First-principles data

| compound | symmetry | method | ρ_DMFT(600 K) [μΩ-cm] | thermopower at 600 K from DMFT [uV/K] |
|---|---|---|---|---|
| MnFe2Co3 | P4/mmm | r2SCAN+DMFT at 600 K with a fixed double counting, paramagnetic, with an assumed rate for phonons | 101 | 7.7 |